Computed values

Compound, Space group, Functional, Result
W3Te2Se4, P-6m2, r2SCAN+rVV10 and r2SCAN, Fröhlich polaron coupling constant for holes 0.046; binding energy of the hole polaron 1.2 meV; m* (hole polaron) 0.78 m₀
US2O9, P-1, r²SCAN, Fröhlich polaron coupling constant for holes 7.69; average ħω_LO 54 meV
RbTbCdTe3, Cmcm, r2SCAN+rVV10 and r2SCAN, Fröhlich polaron coupling constant for holes 1.62; binding energy of the hole polaron 27 meV; m* (hole polaron) 0.59 m₀; average ħω_LO 17 meV
ordered Ba0.75Sr0.25Te, Cmmm, r2SCAN+rVV10 and r2SCAN, Fröhlich polaron coupling constant for holes 1.99; binding energy of the hole polaron 37 meV; m* (hole polaron) 0.91 m₀; average ħω_LO 18 meV
SrPS4, P-1, r2SCAN+rVV10 and r2SCAN, Fröhlich polaron coupling constant for holes 2.21; binding energy of the hole polaron 58 meV; m* (hole polaron) 1.4 m₀; average ħω_LO 25 meV
FeSbSe, P21/c, r²SCAN, Fröhlich polaron coupling constant for holes 0.272; binding energy of the hole polaron 10 meV; m* (hole polaron) 1.1 m₀; average ħω_LO 37 meV
Cd2UO5, C2/c, r²SCAN, Fröhlich polaron coupling constant for holes 4.43; binding energy of the hole polaron 247 meV; average ħω_LO 53 meV
ordered Hf0.875Zr0.125O2, P1, r²SCAN, Fröhlich polaron coupling constant for holes 3.34; binding energy of the hole polaron 267 meV; m* (hole polaron) 4.9 m₀; average ħω_LO 76 meV
TiRhSn, Cm, r²SCAN, Fröhlich polaron coupling constant for holes 0.305; binding energy of the hole polaron 9.1 meV; m* (hole polaron) 1.4 m₀; average ħω_LO 30 meV
Sn3O4, Pbam, r²SCAN, Fröhlich polaron coupling constant for holes 2.29; binding energy of the hole polaron 112 meV; m* (hole polaron) 1.5 m₀; average ħω_LO 48 meV
ZnGa2SiAs4, I-42m, r²SCAN, Fröhlich polaron coupling constant for holes 0.149; binding energy of the hole polaron 5.1 meV; average ħω_LO 35 meV
Ti2Ni2InBi, I-42d, r²SCAN, Fröhlich polaron coupling constant for holes 0.253; binding energy of the hole polaron 8.5 meV; average ħω_LO 33 meV
AuSiAs, C2, r²SCAN, Fröhlich polaron coupling constant for holes 0.070; binding energy of the hole polaron 1.5 meV; m* (hole polaron) 0.22 m₀; average ħω_LO 22 meV